| Crystal | Space group | System | experiment | Functional | Remark | Result |
|---|---|---|---|---|---|---|
| Tl₂CaCl₄ | No. 12 | - | - | PBEsol | - | mh* (harmonic average over directions) 1.062 m_e; arithmetic mean of the Voigt and Reuss shear moduli 8.26 GPa; Hill-averaged Young's modulus 20.47 GPa; Poisson's ratio (Hill) 0.239; longitudinal sound speed in the polycrystalline material 2.239 km s⁻¹ |
| Ga₃InCu₄Sr₂ | No. 115 | - | - | r2SCAN | - | imaginary part of the dielectric constant due to interband transitions at 0.5 eV 78; imaginary part of the dielectric constant due to interband transitions at 0.75 eV 37; imaginary part of the dielectric constant due to interband transitions at 1 eV 32; imaginary part of the dielectric constant due to interband transitions at 1.25 eV 27; imaginary part of the dielectric constant due to interband transitions at 1.5 eV 24; imaginary part of the dielectric constant due to interband transitions at 2 eV 14 |
| MgCd3Ge8 | R-3m | - | - | r2SCAN | - | DOS within ~0.4 eV of EF 0.254 states/eV per atom; maximum zone-centre phonon frequency ω_max of the modelled cell 266.6 1/cm; mixing energy relative to MgGe₂ and CdGe₂ in the R-3m structure 8.494 meV per atom |
| La2MnZnAs2O2 | P-4m2 | at 300 K | - | r2SCAN | - | median group velocity of heat-carrying phonons along the direction of lowest thermal conductivity 1.9 km s⁻¹; median relaxation time τ of the heat carriers in the most thermally resistive direction 51 ps |
| alpha-CuI₂O₆ | - | - | CuI2O6 (monoclinic): formation enthalpy -411 kJ/mol | r2SCAN+U+rVV10 | - | formation energy -0.5 eV atom⁻¹ |
| schiavinatoite (NbBO₄) | - | negative charge carriers (e⁻) | - | r2SCAN + SOC | - | thermoelectric power at 300 K and a carrier density of 1e+18 cm⁻³ -753 uV/K; thermoelectric power at 300 K and a carrier density of 1e+19 cm⁻³ -555 uV/K; thermoelectric power at 300 K and a carrier density of 1e+20 cm⁻³ -357 uV/K; thermoelectric power at 300 K and a carrier density of 1e+21 cm⁻³ -166 uV/K |
| Pd2GeAs | Pmc21 | - | - | r2SCAN | - | unscreened free-carrier plasma energy ħω_p 4.87 eV; minimum principal-axis bare plasma energy ħω_p,min 4.45 eV; first (lowest) plasmon energy 17.88 eV; plasmonic figure of merit −ε′/ε″ at 633 nm 0.24; solar absorptivity of the opaque material 37 %; T_vis of a 10 nm film 26 % |
| K2Cu2GeBr6 | C2/m | - | - | r2SCAN+rVV10 shifted to the HSE06 gap | - | calculated absorption edge offset above Eg 0.22 eV; energy at which direct absorption first reaches 10 per micrometre 3.11 eV; α_dir(589 nm) 0.00 per μm; ideal PCE at 0.5 μm absorber thickness (direct transitions only) 7.4 % |
| MnHgCu₂S₄ | No. 121 | - | - | r2SCAN | - | intraband plasma frequency 2.27 eV; root-mean-square Fermi velocity 3.32 ×10⁵ m/s; bulk resistivity × electron mean free path 36.2 ×10⁻¹⁶ Ω m²; plasma frequency along the direction where it is lowest 2.16 eV; ħω_p (max) 2.47 eV; figure of merit ρλ along the optimal transport axis 32.5 ×10⁻¹⁶ Ω m² |
| Sc₂SiO | No. 166 | - | - | SevenNet-l3i5 (machine-learned potential) | - | formation energy -1.7 eV atom⁻¹ |
| Ga₂₀CuY₁₁O₄₈ | No. 5 | - | - | r2SCANh | - | net magnetization 0.0 Bohr magnetons per atom |
| baddeleyite-type HfO₂ | - | Nb–N defect pair (Nb_Hf–N_O) | - | HSE06 | N_O–Nb_Hf(+6) may not be converged; N_O(+5) may not be converged | pairing energy (positive if bound) for N_O••••• + Nb_Hf• -> (N_O–Nb_Hf)•••••• -0.87 eV |
| RbNaPbO3 | P21/m | - | - | DD-r2SCANH with spin-orbit coupling | - | DD-r2SCANH minimum direct gap minus fundamental gap 0.05 eV |
| Hg₂LiCl₅ | No. 1 | - | - | r2SCAN+rVV10 shifted to the HSE06 gap | - | refractive index extrapolated to infinite wavelength 1.91; ε∞ 3.64; 589 nm refractive index 1.96; optical birefringence (λ → ∞) 0.253; Δn at 589 nm 0.278; Abbe number Vd 26 |
| ErPdGa | Pnma | - | - | r2SCAN | - | Pd-site Vzz 11.4 ×10²¹ V/m²; (Vxx − Vyy)/Vzz at the Pd site 0.29; absolute value of eQV_zz/h at the palladium nucleus 182 MHz; highest pure quadrupole resonance frequency of palladium 53.8 MHz; Ga-site Vzz 7.66 ×10²¹ V/m²; (Vxx − Vyy)/Vzz at the Ga site 0.14 |
| SbTeSe | C2/m | - | - | r2SCAN+rVV10 | - | DOS-weighted average phonon frequency ωav 105 1/cm; Debye temperature from the mean phonon frequency 201 K; largest frequency gap in the phonon band structure 46 1/cm; vibrational zero-point energy 19.5 meV per atom; constant-volume specific heat capacity at 298 K 0.222 kJ/(kg K) |